Simulation summary

We ran r²SCAN on a small electron polaron in HT-clinoenstatite MgSiO3 (remark: no self-trapped carrier was found) and found that its trapping energy is 0.00 eV.